Computed values

## orthorhombic RbGdMgSe3 [Cmcm]
r²SCAN+rVV10 results
electrons per atom (filled shells, Rb 4p): 6.0
band centre from the valence band top (filled shells, Rb 4p): -10.23 eV
electrons per atom (filled shells, Gd 5d): 1.8
electrons per atom (filled shells, Gd 4f): 7.1
band centre from the valence band top (filled shells, Gd 4f): -4.27 eV
electrons per atom (filled shells, Se 4p): 5.0